DFT results

The (20-1) face of gamma-MnO<sub>2</sub> (space group C2/m, monoclinic) (on: cation) was studied in r²SCAN+U (remark: with the H2O split), where its energy change upon H<sub>2</sub>O adsorption on a metal or metalloid ion equals -1.70 eV and its H<sub>2</sub>O adsorption energy minus NH<sub>3</sub> adsorption energy on a metal/metalloid cation equals 0.03 eV.